First-principles data

POCl2F [P21/c] | r2SCAN+rVV10 shifted to the HSE06 gap | refractive index at long wavelengths 1.61 | electronic permittivity 2.58 | refractive index at 589 nm 1.62 | birefringence at long wavelengths 0.034 | birefringence at 589 nm 0.036 | Abbe number 57
Cd₃O₂ [Cc] | r2SCAN shifted to the HSE06 gap | refractive index at long wavelengths 2.89 | electronic permittivity 8.36 | refractive index at 589 nm 3.55 | birefringence at long wavelengths 0.482 | birefringence at 589 nm 0.796 | onset of direct absorption at 1 per μm 1.62 eV
EuV₂O₉I [Pbcm] | r2SCAN shifted to the HSE06 gap | refractive index at long wavelengths 2.07 | electronic permittivity 4.28 | refractive index at 589 nm 2.16 | birefringence at long wavelengths 0.080 | birefringence at 589 nm 0.119 | onset of direct absorption at 1 per μm 2.71 eV
C12H16N2O2S [P-1] | r2SCAN+rVV10 shifted to the HSE06 gap | refractive index at long wavelengths 1.71 | electronic permittivity 2.93 | refractive index at 589 nm 1.74 | birefringence at long wavelengths 0.117 | birefringence at 589 nm 0.134 | Abbe number 30
Ti₂Pr₆O₆S₇ [P2₁/m] | r2SCAN shifted to the HSE06 gap | refractive index at long wavelengths 2.51 | electronic permittivity 6.28 | refractive index at 589 nm 2.71 | birefringence at long wavelengths 0.103 | birefringence at 589 nm 0.169 | onset of direct absorption at 1 per μm 2.37 eV
Sm₂LaCs₃Te₆ [C2/m] | r2SCAN+rVV10 shifted to the HSE06 gap | refractive index at long wavelengths 2.45 | electronic permittivity 6.02 | refractive index at 589 nm 2.76 | birefringence at long wavelengths 0.121 | birefringence at 589 nm 0.226 | onset of direct absorption at 1 per μm 2.65 eV
Cs3P6N11 [P4132] | r2SCAN shifted to the HSE06 gap | refractive index at long wavelengths 1.88 | electronic permittivity 3.55 | refractive index at 589 nm 1.91 | Abbe number 47 | onset of direct absorption at 1 per μm 5.61 eV | computed onset above band gap 0.12 eV
delafossite AgLuO₂ [R-3m] | r2SCAN shifted to the HSE06 gap | refractive index at long wavelengths 2.12 | electronic permittivity 4.49 | refractive index at 589 nm 2.19 | birefringence at long wavelengths 0.067 | birefringence at 589 nm 0.085 | Abbe number 21
BiSc2IrO8 [Cmmm] | r2SCAN shifted to the HSE06 gap | refractive index at long wavelengths 2.53 | electronic permittivity 6.38 | refractive index at 589 nm 2.92 | birefringence at long wavelengths 0.493 | birefringence at 589 nm 0.575 | onset of direct absorption at 1 per μm 2.24 eV
CuCaN [P4₂/mmc] | r2SCAN shifted to the HSE06 gap | refractive index at long wavelengths 2.84 | electronic permittivity 8.04 | refractive index at 589 nm 3.17 | birefringence at long wavelengths 0.425 | birefringence at 589 nm 0.503 | onset of direct absorption at 1 per μm 1.45 eV
RhZrAs [F-43m] | r2SCAN shifted to the HSE06 gap | refractive index at long wavelengths 3.82 | electronic permittivity 14.6 | refractive index at 589 nm 4.69 | onset of direct absorption at 1 per μm 1.98 eV | computed onset above band gap 0.26 eV | onset of direct absorption at 10 per μm 2.36 eV
C₁₂H₁₀Cl₂N₂Zn [P-1] | r2SCAN+rVV10 shifted to the HSE06 gap | refractive index at long wavelengths 1.91 | electronic permittivity 3.63 | refractive index at 589 nm 2.05 | birefringence at long wavelengths 0.592 | birefringence at 589 nm 0.840 | onset of direct absorption at 1 per μm 2.96 eV
Zn₃Sr₄F₁₄ [P-62m] | r2SCAN shifted to the HSE06 gap | refractive index at long wavelengths 1.49 | electronic permittivity 2.23 | refractive index at 589 nm 1.50 | birefringence at long wavelengths 0.001 | birefringence at 589 nm 0.001 | Abbe number 100
AgCs₅F₆ [C2/m] | r2SCAN shifted to the HSE06 gap | refractive index at long wavelengths 1.55 | electronic permittivity 2.39 | refractive index at 589 nm 1.56 | birefringence at long wavelengths 0.002 | birefringence at 589 nm 0.002 | Abbe number 65
TlH₂Cl₃ [C2/c] | r2SCAN shifted to the HSE06 gap | refractive index at long wavelengths 1.81 | electronic permittivity 3.26 | refractive index at 589 nm 1.85 | birefringence at long wavelengths 0.116 | birefringence at 589 nm 0.121 | Abbe number 30
yttrium sesquibromide [C2/m] | r2SCAN+rVV10 shifted to the HSE06 gap | refractive index at long wavelengths 2.73 | electronic permittivity 7.48 | refractive index at 589 nm 3.09 | birefringence at long wavelengths 0.243 | birefringence at 589 nm 2.264 | onset of direct absorption at 1 per μm 1.29 eV
La₂N₂Se [C2/c] | r2SCAN shifted to the HSE06 gap | refractive index at long wavelengths 2.84 | electronic permittivity 8.08 | refractive index at 589 nm 3.17 | birefringence at long wavelengths 0.151 | birefringence at 589 nm 0.226 | onset of direct absorption at 1 per μm 1.54 eV
Ba₂AgB₂O₆ [C2/m] | r2SCAN shifted to the HSE06 gap | refractive index at long wavelengths 2.29 | electronic permittivity 5.27 | birefringence at long wavelengths 1.219 | birefringence at 589 nm 4.302 | onset of direct absorption at 1 per μm 2.06 eV | computed onset above band gap 0.02 eV
SnPbTeO₆ [P-31c] | r2SCAN shifted to the HSE06 gap | refractive index at long wavelengths 1.99 | electronic permittivity 3.97 | refractive index at 589 nm 2.05 | birefringence at long wavelengths 0.004 | birefringence at 589 nm 0.005 | Abbe number 24
K₃Nd(C₂O₄)₃·3H₂O [P-1] | r2SCAN+rVV10 shifted to the HSE06 gap | refractive index at long wavelengths 1.58 | electronic permittivity 2.50 | refractive index at 589 nm 1.60 | birefringence at long wavelengths 0.135 | birefringence at 589 nm 0.144 | Abbe number 53
CuMgO2 [I41/amd] | r2SCAN shifted to the HSE06 gap | refractive index at long wavelengths 1.96 | electronic permittivity 3.84 | refractive index at 589 nm 2.02 | birefringence at long wavelengths 0.199 | birefringence at 589 nm 0.233 | Abbe number 22
PmTlGeBr₆ [P312] | r2SCAN+rVV10 shifted to the HSE06 gap | refractive index at long wavelengths 2.07 | electronic permittivity 4.29 | refractive index at 589 nm 2.16 | birefringence at long wavelengths 0.033 | birefringence at 589 nm 0.043 | Abbe number 15
Mg₂VP₃O₁₁ [P2₁/c] | r2SCAN+U shifted to the HSE06 gap | refractive index at long wavelengths 1.65 | electronic permittivity 2.72 | refractive index at 589 nm 1.67 | birefringence at long wavelengths 0.043 | birefringence at 589 nm 0.050 | Abbe number 53
CuNd₃GeSe₇ [P6₃] | r2SCAN+rVV10 shifted to the HSE06 gap | refractive index at long wavelengths 2.82 | electronic permittivity 7.97 | refractive index at 589 nm 3.12 | birefringence at long wavelengths 0.076 | birefringence at 589 nm 0.131 | onset of direct absorption at 1 per μm 2.44 eV